AlCrZr [Cmcm], double counting: fixed, kelvin: 600 / PBEsol+DMFT at 600 K with a fixed double counting / relative DMFT spectral weight of the magnetic ions at the poorer gap edge (taken as 0 for no gap or a gap set by a wide band) 0.0 %
NiAs-type FeN, double counting: fixed, kelvin: 600 / PBEsol+DMFT at 600 K with a fixed double counting / relative DMFT spectral weight of the magnetic ions at the poorer gap edge (taken as 0 for no gap or a gap set by a wide band) 0.0 % / mean persistent Fe moment (DMFT) 1.6 μB
NiF₃ [R-3], double counting: following, kelvin: 600 / PBEsol+DMFT at 600 K / relative DMFT spectral weight of the magnetic ions at the poorer gap edge (taken as 0 for no gap or a gap set by a wide band) 46 %
WVFeO₇ [R3], double counting: following, kelvin: 600 / PBEsol+DMFT at 600 K / relative DMFT spectral weight of the magnetic ions at the poorer gap edge (taken as 0 for no gap or a gap set by a wide band) 1 %
Ni₅Ca [P6/mmm], u: 6.9, double counting: fixed, kelvin: 600 / PBEsol+DMFT at 600 K with U = 6.9 eV and a fixed double counting / relative DMFT spectral weight of the magnetic ions at the poorer gap edge (taken as 0 for no gap or a gap set by a wide band) 0.0 %
RuMnNa₂O₄ [C2/m], double counting: following, kelvin: 1200 / PBEsol+DMFT at 1200 K / relative DMFT spectral weight of the magnetic ions at the poorer gap edge (taken as 0 for no gap or a gap set by a wide band) 76 %
GaFeN₂ [I-42d], double counting: following, kelvin: 600 / PBEsol+DMFT at 600 K / relative DMFT spectral weight of the magnetic ions at the poorer gap edge (taken as 0 for no gap or a gap set by a wide band) 42 %
HfNi4P2 [P42/mnm] / PBEsol+DMFT at 600 K with a fixed double counting / relative DMFT spectral weight of the magnetic ions at the poorer gap edge (taken as 0 for no gap or a gap set by a wide band) 0.0 %
IrCoMnGe [F-43m], double counting: fixed, kelvin: 600 / PBEsol+DMFT at 600 K with a fixed double counting / relative DMFT spectral weight of the magnetic ions at the poorer gap edge (taken as 0 for no gap or a gap set by a wide band) 0.0 %
MnAcSi [P4/nmm], double counting: fixed, kelvin: 600 / PBEsol+DMFT at 600 K with a fixed double counting / relative DMFT spectral weight of the magnetic ions at the poorer gap edge (taken as 0 for no gap or a gap set by a wide band) 0.0 %
MgMn2O4 [I41/amd], double counting: following, kelvin: 600 / PBEsol+DMFT at 600 K / relative DMFT spectral weight of the magnetic ions at the poorer gap edge (taken as 0 for no gap or a gap set by a wide band) 62 %
Fe₃MnB [Cmcm], double counting: fixed, kelvin: 600 / PBEsol+DMFT at 600 K with a fixed double counting / relative DMFT spectral weight of the magnetic ions at the poorer gap edge (taken as 0 for no gap or a gap set by a wide band) 0.0 %
Heusler Co2MnGa [Fm-3m], double counting: fixed, kelvin: 600 / PBEsol+DMFT at 600 K with a fixed double counting / relative DMFT spectral weight of the magnetic ions at the poorer gap edge (taken as 0 for no gap or a gap set by a wide band) 0.0 %
Mn₃B₂O₆ [C2/m], double counting: following, kelvin: 600 / PBEsol+DMFT at 600 K / relative DMFT spectral weight of the magnetic ions at the poorer gap edge (taken as 0 for no gap or a gap set by a wide band) 0.0 % / mean persistent Mn moment (DMFT) 4.9 μB
TiCrLiO₄ [Imma] / PBEsol+DMFT at 600 K / relative DMFT spectral weight of the magnetic ions at the poorer gap edge (taken as 0 for no gap or a gap set by a wide band) 26 % / mean persistent Cr moment (DMFT) 2.9 μB
Ir₃Fe [Pmm2], double counting: fixed, kelvin: 600 / PBEsol+DMFT at 600 K with a fixed double counting / relative DMFT spectral weight of the magnetic ions at the poorer gap edge (taken as 0 for no gap or a gap set by a wide band) 0.0 %